Simulation summary

Formula; Space group; Method; Result
Y3As2; P-3m1, No. 164; r2SCAN+rVV10; "unscreened intraband plasma energy 2.61 eV; lowest principal unscreened plasma frequency 1.27 eV; lowest plasmon energy 14.70 eV; solar absorptivity of the opaque material 58 %; light transmittance τv of a 10 nm layer 54 %; width of the energy range where the principal components of Re ε differ in sign 0.17 eV"
V3O5F3; Cc, No. 9; HSE06; calculated bandgap 2.09 eV